DFT results

Formula, Space group, Theory, Result
Nb, -, DFT-r2SCAN, volume of the conventional unit cell (2 atoms) 36.59 Å³
AuInTi6, "Fm-3m, cubic", DFT-r2SCAN, volume of the conventional unit cell 569.9 Å³; number of formula units Z 4